Compound  Symmetry  Case  Theory  Remark  Result
gold tin phosphide (Au4SnP10)  #160  n-type carriers  r²SCAN with spin–orbit coupling  The undoped crystal's own electrons and holes change the coefficient by 10 μV/K or more up to 10²⁰ per cm³ at 300 K, up to 10²⁰ at 600 K and up to 10²⁰ at 900 K, and the second set's often at heavier doping and lower temperature too. Those values hang on the overlap, and on giving electrons and holes the same relaxation time. r2SCAN can close a real gap. HSE06 gives these bands no gap  highest power factor over relaxation time (300 K) 4.1 ×10¹⁰ W/(m K² s); highest power factor over relaxation time (600 K) 13 ×10¹⁰ W/(m K² s); highest power factor over relaxation time (900 K) 23 ×10¹⁰ W/(m K² s)
barium zinc oxide (BaZnO2)  #152  O 1s core level, reference: IrO2, in space group 136  r2SCAN meta-GGA  -  binding energy from the valence band top 528.02 eV; binding energy shift -1.98 eV; initial state part of the shift -3.36 eV; screening part of the shift 1.38 eV
Sr4Zn3Ga intermetallic  #25  -  r2SCAN meta-GGA  -  lattice constant a 4.574 Å; lattice constant b 4.901 Å; lattice constant c 11.12 Å; density 4.105 g/cm³; mean distance to the nearest neighbour 2.902 Å
InSn intermetallic  #11  -  r2SCAN meta-GGA  -  states at Fermi level with spin-orbit coupling 0.47 per eV per atom
Cs2SnBrCl3I2  #42  -  r²SCAN+D3(BJ)-ATM+SOC  -  volume 36.6 Å³ per atom
Cu2Al2SeS3  #5  -  r2SCAN meta-GGA  -  electronic permittivity 6.24; ionic permittivity 1.95; refractive index 2.50; birefringence 0.026; reflectance below the gap 0.183; electronic polarisability 23.2 Å³ per formula unit
copper manganese tin oxide (Cu2MnSnO4)  #10  -  r²SCAN+U  -  formation energy -1.42 eV per atom
BiSnSbO6  P312  Sb on Sn's site, in the growth that favours it most  r²SCAN with HSE06 band edges  -  formation energy with Fermi level at valence band top (charge +1) -2.23 eV; formation energy with Fermi level at valence band top (charge -1) 3.83 eV